First-principles data

When YNi2Si2(103) surface (I4/mmm, no. 139) (Ni-terminated, with Si beneath) is calculated with r2SCAN meta-GGA, the outer atoms move out from slab middle (Ni) is -0.33 Å.

When KYb(BH4)4(010) surface (C2/c, no. 15) (terminated by 2 H, with 2 H, a half-occupied layer of H, 2 B and 2 H beneath) is calculated with r2SCAN meta-GGA, the outer atoms move out from slab middle (H) is -0.06 Å.

When V5P3(10-12) surface (P63/mcm, no. 193) (P-terminated, with V beneath) is calculated with r2SCAN meta-GGA, the outer atoms move out from slab middle (P) is 0.04 Å.

When BaCaSn(101) surface (Pnma, no. 62) (BaSn-terminated, with Ba beneath) is calculated with r2SCAN meta-GGA, the outer atoms move out from slab middle (Sn) is -0.26 Å and the outer atoms move out from slab middle (Ba) is 0.16 Å.

When the (001) surface of orthorhombic-I ZrO2 (Pbca) (ending in O over O and Zr) is calculated with r2SCAN meta-GGA, the outer atoms move out from slab middle (O) is -0.19 Å.

We ran r²SCAN+rVV10 on beta-KBiSe2(10-11) surface (terminated by a half-occupied layer of Bi, with Se beneath) and found that its outer atoms move out from slab middle (Bi) is -0.35 Å.

We ran r²SCAN+U on MgV3O7(110) surface (Pnma, no. 62) (O-terminated, with V and 2 O beneath) and found that its outer atoms move out from slab middle (O) is -0.07 Å.

When Ba2MgAl2As4(001) surface (C2/m, no. 12) (Ba-terminated, with As beneath) is calculated with r²SCAN+rVV10 (remark: The ionisation energy lies outside the usual range, so it may be wrong), the outer atoms move out from slab middle (Ba) is -0.45 Å.

When the (100) surface of Zn2Ge3O8 (P4332) (ending in half a plane of Zn over Ge3O8, 2 Zn, Ge3O8, 2 Zn, Ge3O8 and 2 Zn) is calculated with r2SCAN meta-GGA, the outer atoms move out from slab middle (Zn) is -0.31 Å.

When Y2PdSi2(010) surface (C2/m, no. 12) (Y2PdSi2-terminated, with Y2PdSi2 beneath) is calculated with r2SCAN meta-GGA, the outer atoms move out from slab middle (Y) is -0.05 Å and the outer atoms move out from slab middle (Pd) is -0.17 Å.

We ran r2SCAN meta-GGA on MgNi2O4(001) surface (I41/amd, no. 141) (terminated by a half-occupied layer of Mg, with 2 O beneath) and found that its outer atoms move out from slab middle (Mg) is -1.30 Å.

When the (001) surface of Sr2Pb2EuCu3O8 (P4/mmm) (ending in half a plane of Cu over PbO) is calculated with r2SCAN meta-GGA, the outer atoms move out from slab middle (Cu) is -0.93 Å.

When the (110) surface of tetragonal LaC2 (I4/mmm) (ending in LaC2 over LaC2) is calculated with r2SCAN meta-GGA, the outer atoms move out from slab middle (La) is -0.14 Å and the outer atoms move out from slab middle (C) is 0.03 Å.

We ran r²SCAN+U on La3VO5(OH)3(12-1) surface (P21/m, no. 11) (terminated by H (out of VOH), with O, H, O2H, O, VO (out of VOH) and La beneath) and found that its outer atoms move out from slab middle (H) is -0.21 Å.

When BaSr2Mn2Si4O14(100) surface (C2, no. 5) (terminated by a half-occupied layer of BaMn2, with 2 O beneath) is calculated with r²SCAN+U, the outer atoms move out from slab middle (Ba) is -0.25 Å and the outer atoms move out from slab middle (Mn) is -0.49 Å.

When TiMnAl2(100) surface (P4/mmm, no. 123) (terminated by a half-occupied layer of Al, with TiMn beneath) is calculated with r2SCAN meta-GGA, the outer atoms move out from slab middle (Al) is -0.10 Å.